r2SCAN meta-GGA predicts that ThCu<sub>2</sub>In in P6<sub>3</sub>/mmc, no. 194 has a Th 6d partial density of states at the Fermi level per eV per Th atom of 0.83, a Th 5f partial density of states at the Fermi level per eV per Th atom of 0.26, a Cu 3d partial density of states at the Fermi level per eV per Cu atom of 0.11, an In 5s partial density of states at the Fermi level per eV per In atom of 0.016 and an In 5p partial density of states at the Fermi level per eV per In atom of 0.75. HSE06 hybrid DFT gives Ba<sub>7</sub>SiN<sub>6</sub> in Pbcn, no. 60 a computed E<sub>g</sub> (direct) of 1.87 eV. r2SCAN+rVV10 predicts that KTcH<sub>2</sub>Br<sub>8</sub> in P-1, no. 2 has an effective mass of holes at 18° to the a-axis of 3.7 m_0 and a hole eff. mass (19° from [1−10]) of 8.1 m_0. HSE06 hybrid DFT gives Sr<sub>6</sub>Bi<sub>3</sub>IBr<sub>2</sub> in C2/m, no. 12 a mass density of 5.046 g/cc, an average nearest-neighbor distance of 3.332 Å, a unit cell dimension a of 8.463 Å, a b-axis length of 14.65 Å, a lattice parameter c of 8.146 Å and a lattice parameter β (conventional cell) of 110.3 degrees. r2SCAN meta-GGA gives ZnIn2SnP4 in I-42m (at 600 K) a cubic-to-harmonic force ratio in percent at classical thermal displacements of 24, a percentage contribution of four-phonon processes to the scattering of heat-carrying phonons of 32 and a percentage contribution of tunneling to thermal conductivity of 1. r2SCAN+U predicts that Ca<sub>2</sub>MnTa<sub>2</sub>O<sub>8</sub> in C2/c, no. 15 has an electron effective mass m* of 5.70 m_0. r2SCAN+U shifted to the HSE06 gap predicts that Ca<sub>2</sub>CoTiO<sub>6</sub> in P2<sub>1</sub>/c, no. 14 has a long-wavelength limit of the optical refractive index n<sub>∞</sub> of 2.59, an electronic dielectric constant of 6.71, a refractive index at 589 nm of 2.97, a birefringence Δn at long wavelengths of 0.025, an optical birefringence at 589 nm of 0.060 and a direct absorption onset at α = 1 μm⁻¹ of 2.55 eV. r2SCAN shifted to the HSE06 gap + SOC predicts that Na<sub>5</sub>BiSe<sub>4</sub> in Immm, no. 71 has a long-wavelength limit of the optical refractive index n<sub>∞</sub> of 2.56, an electronic dielectric constant of 6.53, a refractive index at 589 nm of 3.16, a birefringence Δn at long wavelengths of 0.103, an optical birefringence at 589 nm of 0.478 and a direct absorption onset at α = 1 μm⁻¹ of 1.74 eV. GW (G0W0 from r2SCAN) predicts that SiAsTe<sub>3</sub> in R-3, no. 148 has a computed energy band gap of 1.05 eV. r2SCAN meta-GGA gives BaCN<sub>2</sub> in P3<sub>1</sub>21, no. 152 a nearest-neighbour bond length d(C–N) of 1.23 Å and a nearest-neighbour bond length d(Ba–N) of 2.80 Å. PET-MAD-S 1.6 (machine-learned potential) predicts that BaY<sub>2</sub>O<sub>4</sub> in Cmcm, no. 63 has a softest optical mode frequency at q = 0 (negative if unstable) of 59.69 cm⁻¹, a direction-averaged lattice contribution to the thermal conductivity at room temperature of 6.876 W/m·K and a Tr(κ<sub>L</sub>)/3 at room temperature with zero isotopic mass variance of 6.900 W/m·K. In experiments on BaY2O4 (orthorhombic, Pnma), the thermal conductivity is 3.1 W/(m K) (298 K). r2SCAN+rVV10 predicts that BaTeO<sub>3</sub> in P2<sub>1</sub>/c, no. 14 has an energy above the ground-state hull of 34 meV per atom, a cohesive energy of the solid of 4.77 eV atom⁻¹, a mass density of 5.84 g/cc and an E<sub>form</sub> (SOC) of -2.109 eV atom⁻¹.